Crystal	Symmetry	System	Theory	Remark	Result
potassium dithiomolybdate (K₂MoO₂S₂)	C2/c	(001) face, t_film = 8.2 Å	HSEsol+SOC	-	theoretical minimum direct energy gap 3.509 eV
Sc₃PtC₄	Immm	-	DFT-r2SCAN	metallic, and in good metals electrons carry most of the heat	K/μ 1.54; longitudinal sound velocity 7.37 km s⁻¹; transverse speed of sound 4.35 km s⁻¹; vm 4.82 km s⁻¹; Debye characteristic temperature 630 K; theoretical minimum κL 1.7 W/m-K
Ca5SeS4	C2/m	Se on S's site, site 4i at 0.4 0 0.1, in the growth that favours it most	r2SCAN with HSE06 band edges	-	midgap formation energy 0.06 eV
LaMg₃As₃	R3̄	-	r2SCAN+rVV10	-	average Bader volume per La atom 22.7 Å^3; average Bader volume per Mg atom 7.0 Å^3; average Bader volume per As atom 44.7 Å^3
NaZn(OH)₃·3H₂O	P1̄	-	r2SCAN+rVV10	-	G 11.4 GPa; Young's modulus E 30.6 GPa; transverse contraction ratio 0.34; density 2.27 g/cm3; bulk modulus of elasticity 29.6 GPa; universal anisotropy 1.2
TiVB2	Pmc21	2 + 2 superlattice	DFT-r2SCAN	-	density of states within about 0.4 eV of the Fermi energy 0.405 states/eV per atom
Fr₂GeB₄O₉	C2	-	DFT-r2SCAN	-	valence-band separation Ev1 − Ev2 0.46 eV
ScTi2B6	P6/mmm	-	DFT-r2SCAN	-	ε2 at 3 eV excluding the intraband (Drude) term 15; ε2 at 5 eV excluding the intraband (Drude) term 9.3